- Ba3InN [C2/m]: DFT-r2SCAN unit cell volume 725.4 Å³, number of formula units Z 4
- SrCd2Sb2 [P-3m1]: HSEsol unit cell volume 148.2 Å³, number of formula units Z 1
- MoSn15Ge16Si31As [P1]: DFT-r2SCAN unit cell volume 1538 Å³, number of atoms in the cell 64
- ScGaO3 [I-4m2]: DFT-r2SCAN cell volume V 116.3 Å³, number of formula units Z 2
- Ba2CdReO6 [Fm-3m]: DFT-r2SCAN volume of the conventional unit cell 580.0 Å³, number of formula units Z 4, volume per atom 14.50 Å³
- ScRu2As2 [I4/mmm]: DFT-r2SCAN cell volume (10 atoms) 167.1 Å³, volume per atom 16.71 Å³
- trizinc diantimonide [P-4m2]: DFT-r2SCAN unit-cell volume 121.8 Å³, number of formula units Z 1
- silver sulfide [Cmcm]: HSEsol unit cell volume (12 atoms) 277.2 Å³
- CdHgZn2Se4 [Cm]: Stillinger-Weber (force field) conventional cell volume 402.8 Å³, number of formula units Z 2
- Co24Al5 [I-43m]: DFT-r2SCAN conventional cell volume 656.0 Å³, number of formula units Z 2
- hafnium titanate [P-4m2]: BLYP conventional cell volume (6 atoms) 67.00 Å³
- AgMgO2 [P63/mmc]: DFT-r2SCAN cell volume 98.40 Å³, number of formula units Z 2
- WNiSi [P-62m]: DFT-r2SCAN unit cell volume 113.1 Å³, number of formula units Z 3
- In4ScAlAs5N [P3m1]: DFT-PBEsol unit-cell volume (Z = 1) 298.6 Å³
- Ba2Ag2PBi [P-6m2]: DFT-PBEsol unit cell volume (Z = 1) 171.9 Å³
- Sn2PbGeSi8 [Cm]: DFT-PBEsol volume of the conventional unit cell (Z = 2) 569.8 Å³